Formula & Symmetry & Method & Heat of formation [eV/atom] \\
\hline
Ba5SnCl5 & C2/m & r2SCAN+rVV10 & -2.2 \\
Rb4Au7Sn2 & R-3m & r2SCAN & -0.4 \\
Rb7ZrP4 & Pmn21 & r2SCAN+rVV10 & -0.6 \\